Q: What does r2SCAN+rVV10 give for hexagonal antiperovskite Ba3SbN [P63/mmc]?
A: The unit cell volume (Z = 2) is 325.3 Å³.

Task: estimate the r2SCAN meta-GGA result for LiIr3O6 [Pnnm].
Answer: conventional cell volume (Z = 2) 201.4 Å³ and volume per atom 10.07 Å³

Q: What does DFT-LDA give for Ti2Pt2AlP [R3m]?
A: The unit cell volume (hexagonal axes) is 297.5 Å³ and the number of atoms in the cell is 18.

Q: What does DFT (PBEsol) give for VMoO5 (vanadyl molybdate) [I4mm]?
A: The unit cell volume (14 atoms) is 227.9 Å³ and the volume per atom is 16.28 Å³.

Task: estimate the r2SCAN+rVV10 result for Ge5Te4Se [Imm2].
Answer: unit cell volume (20 atoms) 524.4 Å³

Q: What does AM05 give for Si [Pm-3m]?
A: The cell volume V is 15.69 Å³, the number of atoms in the cell is 1 and the volume per atom is 15.69 Å³.

Q: What does r2SCAN+D4 give for PSBr [Ama2]?
A: The volume of the conventional unit cell is 348.0 Å³ and the number of atoms in the cell is 12.

Q: What does r2SCAN+rVV10 give for ReAsSe [Pmn21]?
A: The unit cell volume is 106.2 Å³ and the number of atoms in the cell is 6.

Task: estimate the DFT (PBEsol) result for WRuIr2 [I4/mmm].
Answer: volume of the conventional unit cell 113.5 Å³ and number of atoms in the cell 8

Task: estimate the r2SCAN meta-GGA result for Li2GeS3 (lithium metathiogermanate) [Imm2].
Answer: cell volume (Z = 2) 241.8 Å³

Task: estimate the r2SCAN meta-GGA result for Ni5Al4Si [P4/mmm].
Answer: unit-cell volume 115.5 Å³, number of atoms in the cell 10 and volume per atom 11.55 Å³

Task: estimate the r2SCAN+rVV10 result for TlSbTe2 (thallium antimony telluride) [R-3m].
Answer: conventional cell volume (hexagonal axes, 24 atoms) 809.8 Å³

Q: What does rev-vdW-DF2 give for AlGeSe3 [R-3]?
A: The volume of the conventional unit cell (hexagonal axes) is 701.1 Å³ and the number of formula units Z is 6.

Task: estimate the HSE03 result for Co7Al2 [P-3m1] (remark: doubtful).
Answer: conventional cell volume 107.7 Å³ and number of formula units Z 1

Q: What does r2SCAN meta-GGA give for Li2MgSiSe3S [P1]?
A: The unit-cell volume is 182.9 Å³ and the number of atoms in the cell is 8.

Q: What does DFT-LDA give for GeGa2S4 [R-3m]?
A: The volume of the unit cell (hexagonal axes) is 382.2 Å³ and the number of atoms in the cell is 21.

Task: estimate the TM result for Y4As3P [Pm-3m].
Answer: unit cell volume (8 atoms) 189.5 Å³ and volume per atom 23.69 Å³

Q: What does rVV10 give for rock-salt CdTe [Fm-3m]?
A: The unit cell volume (Z = 4) is 233.9 Å³ and the volume per atom is 29.24 Å³.

Task: estimate the PET-OMat-S+D3(BJ) (machine-learned potential) result for La2TaNbO8 [C2].
Answer: conventional cell volume 332.4 Å³, number of formula units Z 2 and volume per atom 13.85 Å³

Task: estimate the r2SCAN meta-GGA result for Ti3Ga5 [Pmmm].
Answer: conventional cell volume 123.6 Å³ and number of atoms in the cell 8

Task: estimate the r2SCAN+D3(BJ) result for C7H8N4S [P21].
Answer: volume of the conventional unit cell 397.8 Å³ and number of atoms in the cell 40

Q: What does DFT-LDA give for ferroelectric sodium nitrite?
A: The unit cell volume (Z = 2) is 96.35 Å³.

Task: estimate the CHGNet 0.3.0+D3(BJ) (machine-learned potential) result for portlandite (CaH2O2).
Answer: cell volume V 52.80 Å³, number of formula units Z 1 and volume per atom 10.56 Å³

Q: What does DFT (PBEsol) give for BiCrF6 [R-3] (remark: doubtful: two programs disagree under PBEsol)?
A: The cell volume (hexagonal axes, 24 atoms) is 366.1 Å³.